At the r²SCAN level, VO(AsO4) (Pna21) shows a magnitude of CQ(As) of 49.7 MHz and a position of the highest-frequency peak in the arsenic NQR spectrum of 27.1 MHz.